Simulation summary

| compound | symmetry | method | E_onset (direct absorption, α = 1/μm) [eV] | theoretical absorption onset energy minus bandgap [eV] | E_onset (direct absorption, α = 10/μm) [eV] | α at 589 nm (direct transitions only) [per μm] | theoretical maximum power conversion efficiency of a 0.5 μm thick solar cell from direct absorption [%] |
|---|---|---|---|---|---|---|---|
| C8H10F3N3O4 | No. 1 | r2SCAN+rVV10 shifted to the HSE06 gap | 6.01 | 0.31 | 6.07 | 0.00 | 0.0 |